{"formula": "Sc4Zr3O12", "sg": "P-1", "case": "at 600 K", "xc": "r2SCAN meta-GGA", "upper cut-off frequency enclosing 50% of the integrated spectral thermal conductivity κ(ω) for 100 nm grains [cm⁻¹]": 67, "upper cut-off frequency enclosing 90% of the integrated spectral thermal conductivity κ(ω) for 100 nm grains [cm⁻¹]": 294}
{"formula": "HgGe5Si2SbAs", "sg": "C2", "xc": "HSE06 hybrid DFT", "calculated bandgap [eV]": 1.09}
{"formula": "LaNi2Si2", "sg": "No. 129", "xc": "r2SCAN meta-GGA", "per-atom electron population of the occupied La(5d) states": 2.4, "La 5d-band center vs. E_F (occupied states) [eV]": -2.89, "per-atom electron population of the occupied La(4f) states": 0.2, "La 4f-band center vs. E_F (occupied states) [eV]": -1.99, "per-atom electron population of the occupied Ni(3d) states": 8.8, "Ni 3d-band center vs. E_F (occupied states) [eV]": -2.20}
{"formula": "Ga2OTi6 (111) surface", "sg": "No. 225", "case": "top layer half a layer of O, then Ti3Ga", "xc": "r2SCAN meta-GGA", "calculated E_gap at the surface [eV]": 0.00}